Simulation summary

rhombohedral AuBaSrZn (space group No. 160) by HSE12+SOC → unit-cell volume (hexagonal axes) 457.5 Å³, number of formula units Z 3
hexagonal Ge3La (space group No. 194) by r²SCAN → unit-cell volume 176.2 Å³, number of atoms in the cell 8
trigonal Hf2Se6Ti (space group No. 164) by PBE+D3(BJ) → unit-cell volume (9 atoms) 206.5 Å³, volume per atom 22.95 Å³
spinel Sn3N4 (space group Fd-3m) by r²SCAN+rVV10 → unit-cell volume 733.0 Å³, number of formula units Z 8, volume per atom 13.09 Å³
orthorhombic Bi2BrO4Tl (space group No. 32) by r²SCAN+rVV10 → unit-cell volume (16 atoms) 287.0 Å³, volume per atom 17.94 Å³
Nb4AlGa (space group Cmmm) by DFT-LDA → unit-cell volume 197.5 Å³, number of formula units Z 2
trigonal As4Ga3In (space group No. 156) by PET-OMAD-S+D3(BJ) (machine-learned potential) → unit-cell volume 186.6 Å³, number of atoms in the cell 8
trigonal Cu2GeSe3 (space group No. 157) by PET-OMat-S (machine-learned potential) → unit-cell volume (Z = 2) 270.8 Å³
Sr2LaFe3O9 (space group P-3m1) by r²SCAN+U → unit-cell volume 174.5 Å³, number of atoms in the cell 15
rhombohedral CuF6La (space group No. 166) by r²SCAN → unit-cell volume (hexagonal axes, Z = 3) 287.3 Å³
tetragonal AgGa2NaTe4 (space group No. 82) by GGA-PBEsol → unit-cell volume 506.4 Å³, number of atoms in the cell 16, volume per atom 31.65 Å³
monoclinic AlInS2 (space group No. 15) by GGA-PBE → unit-cell volume 421.1 Å³, number of atoms in the cell 16
tetragonal Cs3FH2 (space group No. 139) by HSE → unit-cell volume 367.7 Å³, number of atoms in the cell 12
trigonal CNb2 (space group No. 164) by CHGNet 0.3.0 (machine-learned potential) → unit-cell volume 43.21 Å³, number of atoms in the cell 3, volume per atom 14.40 Å³
TaIrB2 (space group P-6m2) by GGA-PBEsol → unit-cell volume 45.68 Å³, number of formula units Z 1
monoclinic AlGaInSb3 (space group No. 6) by GGA-PBEsol → unit-cell volume (12 atoms) 368.8 Å³, volume per atom 30.74 Å³